Compound  Symmetry  Theory  Magnetic anisotropy field [T]  Magnetic hardness parameter  Bound on the energy product [kJ/m³]  Spin magnetisation [T]
iron cobalt copper nitride (Fe2CoCuN)  P4/mmm  r2SCAN + spin-orbit coupling  2.7  0.94  453  1.51